C12H13Cl3O in No. 4 by r²SCAN+rVV10 shifted to the HSE06 gap → refractive index at long wavelengths 1.73, electronic permittivity 2.98, refractive index at 589 nm 1.76, birefringence at long wavelengths 0.156, birefringence at 589 nm 0.187, Abbe number 27
Sn2HgMgP4 in No. 82 by r²SCAN+rVV10 shifted to the HSE06 gap → refractive index at long wavelengths 3.17, electronic permittivity 10.0, refractive index at 589 nm 3.75, birefringence at long wavelengths 0.010, birefringence at 589 nm 0.004, onset of direct absorption at 1 per μm 1.40 eV
NiKAsCl6 in No. 149 by r²SCAN+U+rVV10 shifted to the HSE06 gap → refractive index at long wavelengths 1.93, electronic permittivity 3.74, refractive index at 589 nm 2.00, birefringence at long wavelengths 0.053, birefringence at 589 nm 0.062, Abbe number 19
Cr3AgO8 in No. 12 by r²SCAN+U shifted to the HSE06 gap → refractive index at long wavelengths 2.41, electronic permittivity 5.82, refractive index at 589 nm 2.71, birefringence at long wavelengths 0.214, birefringence at 589 nm 0.398, onset of direct absorption at 1 per μm 2.43 eV